With PET-OMAD-S (machine-learned potential), we obtain for Sr2VPtO6 [Fm-3m, cubic] a lowest ω_opt(Γ) (< 0 if imaginary) of -155.2 cm⁻¹.

With PET-OMAD-S (machine-learned potential), we obtain for NbCu2Al3 [P4/mmm, tetragonal] a lowest ω_opt(Γ) (< 0 if imaginary) of 100.1 cm⁻¹.

With DFT-HSE06, we obtain for Ge5Si3 [Cm, monoclinic] ((010) in-plane biaxial strain of -1%) a lowest ω_opt(Γ) (< 0 if imaginary) of 75.11 cm⁻¹.

With DFT-r2SCAN, we obtain for Sr2MnWO6 [I4/m, tetragonal] (remark: not the ground state) a lowest ω_opt(Γ) (< 0 if imaginary) of -41.98 cm⁻¹.